First-principles data

1T-VSeS (P3m1)
functional: r2SCAN + SOC
orbital moments (spins along c, V): -0.017 μB
orbital moments (spins along c, S): -0.001 μB
orbital moments (spins along a, V): -0.021 μB
orbital moments (spins along a, S): 0.002 μB

Ta2Fe3Ru (P63/mmc)
functional: r2SCAN + SOC
orbital moments (spins along c, Fe): 0.056 μB
orbital moments (spins along a, Fe): 0.085 μB